First-principles data

r2SCAN+rVV10 run on Ag2GeTe2S (space group Cmc21), (100) surface, ending in Te over Ag finished: E_surf = 0.22 J/m²
r2SCAN+rVV10 run on potassium barium indium antimonide (KBaInSb2) (space group C2/m) finished: NN In–Sb separation = 2.86 Å, NN K–Sb separation = 3.40 Å, NN Ba–Sb separation = 3.41 Å
r2SCAN run on CaGeO4Zn (space group Pnma) finished: G-modulus = 45 GPa, modulus of elasticity = 119 GPa
r2SCAN run on indium iridium oxide (InIrO4) (space group P2_1/c), for T = 300 K finished: 50% quantile of the κ_L-weighted phonon frequency distribution = 74 1/cm, 90% quantile of the κ_L-weighted phonon frequency distribution = 192 1/cm
PBEsol run on zirconium titanium platinum silicide (ZrTi2Pt3Si3) (space group P3m1) finished: average electron effective mass = 0.47 m_e
r2SCAN run on Al3Cm3Si3O12N2 (space group C2) finished: average electron effective mass = 14.00 m_e
r2SCAN run on C2GeSi (space group P3m1) finished: density of states within about 0.2 eV of the Fermi energy = 0.183 states/eV per atom
r2SCAN run on Cu4NiS7Si2 (space group P1) finished: C45 = 2.0 GPa, C46 = 1.6 GPa, C56 = -3.3 GPa
r2SCAN run on La2AuSi (space group P21/m) finished: Drude plasma frequency = 2.55 eV, v_F,rms = 2.47 ×10⁵ m/s, ρ_0 × λ = 20.4 ×10⁻¹⁶ Ω m², minimum plasma energy ħω_p = 2.28 eV, ω_p,max = 2.78 eV, resistivity × MFP along the best axis = 18.1 ×10⁻¹⁶ Ω m²
rev-vdW-DF2 run on iron gallium iodide (FeGaI6) (space group Cm), 2 GPa finished: atomic volume = 35.1 Å^3/atom
r2SCAN+rVV10 run on P63/mmc Re(0001) on P-3m1 Er2O2Se(0001) (remark: this method failed a lab check: work of separation) finished: interfacial work of separation = 1.57 J/m²
HSE06 run on yttrium rhodium fluoride (YRhF6) (space group R-3), neutral Rh-on-Y antisite defect, supercell of 32 atoms (remark: doubtful: it relaxed to a cell whose proportions differ from the given one's by over 8%) finished: calculated widest band gap in the vicinity of the Fermi level = 2.224 eV, calculated ε(lowest unoccupied) − ε(highest occupied) = 2.224 eV